PBEsol run on NiIn2SnBi (P3m1, No. 156) finished: unit cell volume = 120.7 Å³, number of atoms in the cell = 5, volume per atom = 24.13 Å³